r2SCAN gives Ag3TiF8 (space group C222) a Drude plasma frequency of 0.68 eV, an rms band velocity at the Fermi level of 0.88 ×10⁵ m/s, a ρ_0λ product of 105 ×10⁻¹⁶ Ω m², a minimum plasma energy ħω_p of 0.19 eV, a plasma frequency along the direction where it is highest of 0.86 eV and a product of resistivity and electron mean free path along the most favourable axis of 66.8 ×10⁻¹⁶ Ω m².

r2SCAN predicts that MgTiIrPt (space group F-43m) has a mean atomic volume of 15.1 Å3/atom.